{"formula": "orthorhombic Nd2Ru3Ge5", "sg": "Ibam, no. 72", "xc": "r²SCAN", "cell volume [Å³]": 726.8, "number of atoms in the cell": 40, "volume per atom [Å³]": 18.17}
{"formula": "ZnSiN2", "sg": "R-3m", "xc": "MACE-MPA-0 (machine-learned potential)", "volume of the conventional unit cell (hexagonal axes, 12 atoms) [Å³]": 106.9}
{"formula": "triclinic C15H10F6S2", "sg": "P-1, no. 2", "xc": "r2SCAN+rVV10", "unit-cell volume [Å³]": 714.1, "number of atoms in the cell": 66, "volume per atom [Å³]": 10.82}
{"formula": "fcc hafnium metal", "xc": "GGA-PBE", "unit cell volume [Å³]": 90.58, "number of atoms in the cell": 4}
{"formula": "rock-salt CdS", "sg": "Fm-3m", "xc": "rVV10", "cell volume V (Z = 4) [Å³]": 168.6}
{"formula": "BaZn2Si", "sg": "Pmmn", "xc": "GGA-PBEsol", "volume of the conventional unit cell [Å³]": 171.7, "number of formula units Z": 2, "volume per atom [Å³]": 21.46}
{"formula": "monoclinic Ba2Al3GaSe8", "sg": "Pm, no. 6", "xc": "GGA-PBEsol", "cell volume [Å³]": 395.0, "number of formula units Z": 1, "volume per atom [Å³]": 28.21}
{"formula": "orthorhombic MgPtGa", "sg": "Pnma, no. 62", "xc": "r²SCAN", "cell volume V (12 atoms) [Å³]": 201.5, "volume per atom [Å³]": 16.79}
{"formula": "Li5Zn2Ni3In5O15", "sg": "C2", "xc": "r²SCAN", "cell volume (60 atoms) [Å³]": 612.6}
{"formula": "monoclinic BaCaTi2O6", "sg": "Pm, no. 6", "xc": "PW91", "unit cell volume [Å³]": 126.3, "number of formula units Z": 1, "volume per atom [Å³]": 12.63}
{"formula": "tetragonal ZnBe3Te4", "sg": "I-42m, no. 121", "xc": "r2SCAN+rVV10", "cell volume (Z = 2) [Å³]": 381.4, "volume per atom [Å³]": 23.84}
{"formula": "triclinic Au2SnF8", "sg": "P-1, no. 2", "xc": "r2SCAN+rVV10", "conventional cell volume [Å³]": 156.6, "number of atoms in the cell": 11}
{"formula": "monoclinic Sc2TeSe3", "sg": "Cm, no. 8", "xc": "HSE", "unit cell volume [Å³]": 274.7, "number of formula units Z": 2}
{"formula": "orthorhombic MnNiGe", "sg": "Pnma", "xc": "r²SCAN", "unit cell volume [Å³]": 158.0, "number of atoms in the cell": 12}
{"formula": "orthorhombic TaSbO5", "sg": "Pmc21, no. 26", "xc": "MACE-MPA-0+D3(BJ) (machine-learned potential)", "remark": "doubtful", "conventional cell volume (Z = 2) [Å³]": 196.9, "volume per atom [Å³]": 14.07}
{"formula": "rhombohedral (S8)3(AsI3)", "sg": "R3m, no. 160", "xc": "r2SCAN+D4", "cell volume (hexagonal axes) [Å³]": 2335, "number of formula units Z": 3, "volume per atom [Å³]": 27.80}
{"formula": "rhombohedral Ta2Ni8Cu2Zn5Al3", "sg": "R-3m, no. 166", "xc": "r²SCAN", "unit cell volume (hexagonal axes) [Å³]": 747.0, "number of atoms in the cell": 60}
{"formula": "tetragonal CuCoAl2", "sg": "P4/mmm, no. 123", "xc": "SevenNet-l3i5 (machine-learned potential)", "unit cell volume [Å³]": 49.76, "number of atoms in the cell": 4}
{"formula": "trigonal Ti6Mn6Co3Ga2Si", "sg": "P-3m1, no. 164", "xc": "r²SCAN", "unit cell volume (18 atoms) [Å³]": 245.7}
{"formula": "Nb2NiAl3", "sg": "R-3m", "xc": "GGA-PBEsol", "conventional cell volume (hexagonal axes) [Å³]": 263.3, "number of atoms in the cell": 18}
{"formula": "hexagonal Nb3MnP4", "sg": "P-6m2, no. 187", "xc": "r2SCAN+rVV10", "unit-cell volume (8 atoms) [Å³]": 124.7}
{"formula": "monoclinic Rb3CuMg2Cl9", "sg": "C2/m, no. 12", "xc": "r2SCAN+rVV10", "unit cell volume (30 atoms) [Å³]": 724.5}
{"formula": "Ac2CdO4", "sg": "P42/nmc", "xc": "r²SCAN", "volume of the conventional unit cell (Z = 2) [Å³]": 241.9}
{"formula": "cubic RhCuAl6", "sg": "Fm-3m, no. 225", "xc": "DFT-LDA", "unit cell volume [Å³]": 450.8, "number of formula units Z": 4}